| Compound | Space group | Case | Method | Remark | Result |
|---|---|---|---|---|---|
| Ag (111) coating on MgF2 (100) | - | - | r2SCAN+rVV10 with HSE06 band edges | - | electron barrier 2.51 eV |
| Cu2S4TaTl | Ama2 | - | r2SCAN + SOC | - | undoped conductivity over relaxation time (a, 900 K) 0.00032 ×10¹⁸ per Ω m s; undoped conductivity over relaxation time (b, 900 K) 0.00016 ×10¹⁸ per Ω m s; undoped conductivity over relaxation time (c, 900 K) 0.00018 ×10¹⁸ per Ω m s |
| Ti2Sn6Ge2O5 | P21 | - | DFT (r2SCAN) | - | bulk modulus 54 GPa |
| AgAl3Fe2 | P4/mmm | - | optPBE-vdW | - | formation energy -0.27 eV/atom |
| Bi2HfMgNi2 | I-42d | - | r2SCAN + SOC | The undoped crystal's own electrons and holes change the coefficient by 10 μV/K or more up to 10¹⁸ per cm³ at 300 K, up to 10¹⁹ at 600 K and up to 10²⁰ at 900 K, and the second set's often at heavier doping and lower temperature too. Those values hang on the gap, and on giving electrons and holes the same relaxation time. HSE06 gives these bands a gap of 0.26 eV | undoped Seebeck coefficient with scattering by density of states (300 K) 351 μV/K; undoped Seebeck coefficient with scattering by density of states (600 K) 178 μV/K; undoped Seebeck coefficient with scattering by density of states (900 K) 125 μV/K |
| MgS | R3m | at 600 K | DFT (r2SCAN) | - | frequency below which heat is carried in 100 nm grains (50%) 113 cm-1; frequency below which heat is carried in 100 nm grains (90%) 209 cm-1 |
| Au2InGaO4 | P-3m1 | - | DFT (r2SCAN) | - | formation energy -1.20 eV/atom |
| Pt7Sb | Fm-3m | - | Eliashberg theory (on r2SCAN's linear response, with PBEsol's spin-orbit correction) | - | Sommerfeld coefficient γ in r2SCAN, with any correction for spin-orbit coupling 33.68 mJ/(mol K²); superconducting temperature by anisotropic Eliashberg theory in r2SCAN, with any correction for spin-orbit coupling 1.7 K; electron-phonon coupling λ in r2SCAN, with any correction for spin-orbit coupling 0.61; superconducting temperature by isotropic Eliashberg theory in r2SCAN, with any correction for spin-orbit coupling 1.3 K; London penetration depth without defects in r2SCAN, with any correction for spin-orbit coupling 79 nm; coherence length without defects in r2SCAN, with any correction for spin-orbit coupling 153 nm |
| Ta2Mo3 | Fmmm | - | DFT (LDA) | - | density of states within about 0.2 eV of the Fermi level 0.549 states/eV per atom |
| AlAs5Ga3In3P2 | Cm | - | r2SCAN+D3(BJ)-ATM | - | volume 24.1 Å³/atom |
| B8Ru6Ta7 | P6/m | - | DFT (r2SCAN) | metallic, and in good metals electrons carry most of the heat | bulk over shear modulus 1.83; longitudinal sound speed 6.34 km/s; transverse sound speed 3.56 km/s; mean sound speed 3.97 km/s; Debye temperature 521 K; minimum lattice thermal conductivity 1.5 W/(m K) |
| C8H10O8P2U | P2_1/c | - | r2SCAN+rVV10 | - | rms displacement at 298 K (U, a) 0.098 Å; rms displacement at 298 K (U, b) 0.103 Å; rms displacement at 298 K (U, c) 0.117 Å; rms displacement at 298 K (H, a) 0.187 Å; rms displacement at 298 K (H, b) 0.200 Å; rms displacement at 298 K (H, c) 0.213 Å |
| GeNiSc | Pnma | - | DFT (r2SCAN) | - | mean Bader basin volume (Sc) 10.8 Å³; mean Bader basin volume (Ni) 15.7 Å³; mean Bader basin volume (Ge) 19.7 Å³ |
| In0.0625Ga0.9375N/Al0.3125Ga0.6875N heterojunction on a (0001) GaN substrate | - | - | HSE06 + SOC | this method failed a lab check: barrier for holes | hole barrier from the first layer into the second 0.312 eV |
| Ga3NiPd2Sc3 | P-62m | - | DFT (r2SCAN) | metallic, and in good metals electrons carry most of the heat | bulk over shear modulus 3.01; longitudinal sound speed 5.01 km/s; transverse sound speed 2.40 km/s; mean sound speed 2.70 km/s; Debye temperature 316 K; minimum lattice thermal conductivity 0.84 W/(m K) |
| Rh8Y3Zn | R3m | - | DFT (r2SCAN) | - | colour CIELAB (L*) 85; colour CIELAB (a*) -1; colour CIELAB (b*) 7; colour CIELAB (C*) 7 |
| Ca4AuCu3 | Pmm2 | - | DFT-PBEsol | - | density of states within about 0.2 eV of the Fermi level 0.556 states/eV per atom |
| ordered Mg0.25Zn0.75Se0.25S0.25Te0.5 | Pm | - | MACE-MPA-0 (machine-learned potential) | - | formation energy -0.70 eV/atom |
| Ba3LaAu4 | Pm | - | DFT (r2SCAN) | - | plasma frequency 2.76 eV; rms Fermi velocity 3.63 ×10⁵ m/s; resistivity times mean free path 24.8 ×10⁻¹⁶ Ω m²; lowest plasma frequency 2.50 eV; highest plasma frequency 2.92 eV; resistivity times mean free path along best axis 21.7 ×10⁻¹⁶ Ω m² |
| Cr3Ir4Ru | Pmma | - | DFT (r2SCAN) | - | magnetic moment 0.00 μB/atom |
| BrSe4Sn4 | I4/m | - | r2SCAN+rVV10 | - | density 5.59 g/cm³; energy above competing phases 58 meV/atom; cohesive energy 3.38 eV/atom; states at Fermi level 0.29 per eV per atom |
| Rb2TlVCl6 | P21/m | - | r2SCAN+U+rVV10 | - | magnetic moment 0.00 μB/atom |
| Ni2PSn | Pnma | - | DFT (r2SCAN) | - | interband ε2 (0.5 eV) 60; interband ε2 (0.75 eV) 32; interband ε2 (1 eV) 29; interband ε2 (1.25 eV) 36; interband ε2 (1.5 eV) 32; interband ε2 (2 eV) 19 |
| YReFe2B2 | R-3m | - | DFT (r2SCAN) | - | volume 12.4 Å³/atom |
| ordered Cd0.75Hg0.25S0.5Se0.5 | R3m | - | hybrid DFT (HSE06) | - | calculated band gap 1.13 eV |
| AsSn2Ti6 | P-62m | - | DFT (r2SCAN) | - | interband ε2 (3 eV) 15; interband ε2 (5 eV) 13 |
| InSiY | Cmcm | - | DFT (r2SCAN) | - | interband ε2 (0.5 eV) 85; interband ε2 (0.75 eV) 57; interband ε2 (1 eV) 34; interband ε2 (1.25 eV) 29; interband ε2 (1.5 eV) 21; interband ε2 (2 eV) 18 |
| CsO19P5Ti3 | Cm | - | DFT (r2SCAN) | - | hole mass (at 2° from c) 2.2 m_e; hole mass (at 2° from the normal to the bc plane) 11 m_e; hole mass (along b) 31 m_e |
| KO8P2Sb | R-3 | - | DFT (r2SCAN) | - | volume 14.0 Å³/atom |
| C13H9BF2N2S | Cc | - | r2SCAN+rVV10 | - | bulk modulus 11 GPa |
| NaSn(BF4)F2 | P1 | - | DFT (r2SCAN) | - | electron density of states mass 1.2 m_e; effective density of conduction states at 300 K 3.3e+19 per cm³; distance to the next conduction band 1.92 eV; hole mass 3.3 m_e; hole density of states mass 5.0 m_e; effective density of valence states at 300 K 2.8e+20 per cm³ |
| LiSnRuO4 | Imma | 99Ru Mössbauer spectrum | DFT (r2SCAN) | - | isomer shift against Ru metal (Ru) -0.58 mm/s; quadrupole coupling (Ru) -1.05 mm/s; field gradient Vzz (Ru) -13.5 ×10²¹ V/m²; field gradient's asymmetry (Ru) 0.97 |